TlYSe2 (#166) was studied in r2SCAN+rVV10 shifted to the HSE06 gap, where its ordinary refractive index at 589 nm equals 2.94 and its real part of the refractive index for E ∥ c at 589 nm equals 3.08.

Within r2SCAN+U shifted to the HSE06 gap, RbFe3P3O8F6 (C2/c) is found to have an index of refraction at 589 nm for light polarized 23° from the c-axis of 1.56, an index of refraction at 36° to the a-axis for a wavelength of 589 nm of 1.57 and a refractive index along the b axis at 589 nm of 1.58.

AgZnInSe3 (Cm) was studied in r2SCAN+rVV10 shifted to the HSE06 gap, where its refractive index along the b axis at 589 nm equals 2.69, its refractive index at 589 nm normal to the bc plane equals 2.89 and its real part of the refractive index for E ∥ c at 589 nm equals 2.93.

MgCo5MnO12 (P1) was studied in r2SCAN+U+rVV10 shifted to the HSE06 gap, where its index of refraction at 589 nm for light polarized perpendicular to the ab-plane equals 2.39, its index of refraction at 589 nm for light polarized almost perpendicular to the ac-plane equals 3.07 and its refractive index along the a axis at 589 nm equals 3.09.

Within r2SCAN+U shifted to the HSE06 gap, Na2Fe(HPO3)2 (Pnma) is found to have a refractive index along the a axis at 589 nm of 1.63, a refractive index along the b axis at 589 nm of 1.64 and a real part of the refractive index for E ∥ c at 589 nm of 1.63.

Li2In2GeS6 (#9) was studied in r2SCAN shifted to the HSE06 gap, where its refractive index along the b axis at 589 nm equals 2.28, its index of refraction at 13° to the a-axis for a wavelength of 589 nm equals 2.32 and its index of refraction at 589 nm for light polarized 33° from the c-axis equals 2.33.

Within r2SCAN+rVV10 shifted to the HSE06 gap, TlSeS (#5) is found to have an index of refraction at 589 nm for light polarized perpendicular to the ab-plane of 3.61, a refractive index along the b axis at 589 nm of 4.13 and a refractive index along the a axis at 589 nm of 4.35.

Within r2SCAN shifted to the HSE06 gap, Rb4La3PuO8 (#166) is found to have an ordinary refractive index at 589 nm of 1.99 and a real part of the refractive index for E ∥ c at 589 nm of 1.86.

Within r2SCAN shifted to the HSE06 gap, Sr3AlSbO7 (#107) is found to have an ordinary refractive index at 589 nm of 1.87 and a real part of the refractive index for E ∥ c at 589 nm of 1.92.

NiAsF (#4) was studied in r2SCAN shifted to the HSE06 gap, where its index of refraction at 45° to the a-axis for a wavelength of 589 nm equals 3.37, its refractive index along the b axis at 589 nm equals 5.95 and its index of refraction at 589 nm for light polarized 42° from the c-axis equals 4.46.

CsGaI4 (cesium tetraiodogallate) (#82) was studied in r2SCAN+rVV10 shifted to the HSE06 gap, where its ordinary refractive index at 589 nm equals 2.07 and its real part of the refractive index for E ∥ c at 589 nm equals 2.04.

Within r2SCAN+rVV10 shifted to the HSE06 gap, Sr6Br7Cl5 (#38) is found to have a refractive index along the a axis at 589 nm of 1.70, a refractive index along the b axis at 589 nm of 1.69 and a real part of the refractive index for E ∥ c at 589 nm of 1.66.

YGeSbO5 (Pbca) was studied in r2SCAN shifted to the HSE06 gap, where its refractive index along the a axis at 589 nm equals 2.05, its refractive index along the b axis at 589 nm equals 2.03 and its real part of the refractive index for E ∥ c at 589 nm equals 2.04.

Within r2SCAN+rVV10 shifted to the HSE06 gap, ScInCl6 (#5) is found to have an index of refraction at 589 nm for light polarized perpendicular to the ab-plane of 1.85, a refractive index along the a axis at 589 nm of 1.89 and a refractive index along the b axis at 589 nm of 1.89.

Na2CuMnF8 (C2/m) was studied in r2SCAN+U shifted to the HSE06 gap, where its index of refraction at 3° to the a-axis for a wavelength of 589 nm equals 1.47, its refractive index along the b axis at 589 nm equals 1.53 and its refractive index approximately perpendicular to (001) at a wavelength of 589 nm equals 1.57.

Within r2SCAN+rVV10 shifted to the HSE06 gap, AgPSe4 (#15) is found to have an index of refraction at 589 nm for light polarized 47° from the c-axis of 2.91, a refractive index along the b axis at 589 nm of 3.15 and an index of refraction at 19° to the a-axis for a wavelength of 589 nm of 3.38.

C13H12N2O (P-1) was studied in r2SCAN+rVV10 shifted to the HSE06 gap, where its refractive index at 589 nm for light polarized at 38° to b equals 1.60, its index of refraction at 13° to the a-axis for a wavelength of 589 nm equals 1.92 and its index of refraction at 589 nm for light polarized 39° from the c-axis equals 2.12.

Within r2SCAN shifted to the HSE06 gap, Li2B2Se5 (#15) is found to have an index of refraction at 30° to the a-axis for a wavelength of 589 nm of 2.47, an index of refraction at 589 nm for light polarized 50° from the c-axis of 2.83 and a refractive index along the b axis at 589 nm of 2.87.

Within r2SCAN shifted to the HSE06 gap, KThP3O10 (#19) is found to have a refractive index along the a axis at 589 nm of 1.63, a refractive index along the b axis at 589 nm of 1.64 and a real part of the refractive index for E ∥ c at 589 nm of 1.64.

Ba3Ti3O6(BO3)2 (#189) was studied in r2SCAN shifted to the HSE06 gap, where its ordinary refractive index at 589 nm equals 2.06 and its real part of the refractive index for E ∥ c at 589 nm equals 2.21.

MgZrNi2Sb2 (I-42d) was studied in r2SCAN shifted to the HSE06 gap, where its ordinary refractive index at 589 nm equals 4.53 and its real part of the refractive index for E ∥ c at 589 nm equals 3.96.

MgNiMnO(PO4)2 (#62) was studied in r2SCAN+U shifted to the HSE06 gap, where its refractive index along the a axis at 589 nm equals 1.97, its refractive index along the b axis at 589 nm equals 1.93 and its real part of the refractive index for E ∥ c at 589 nm equals 1.95.

Within r2SCAN+rVV10 shifted to the HSE06 gap, Cs2Ag2TiSe4 (#21) is found to have a refractive index along the a axis at 589 nm of 2.57, a refractive index along the b axis at 589 nm of 2.49 and a real part of the refractive index for E ∥ c at 589 nm of 2.54.

MgMn5Ti(PO4)6 (P1) was studied in r2SCAN+U shifted to the HSE06 gap, where its refractive index approximately perpendicular to (001) at a wavelength of 589 nm equals 1.76, its refractive index at 589 nm for light polarized at 27° to b equals 1.88 and its index of refraction at 26° to the a-axis for a wavelength of 589 nm equals 1.96.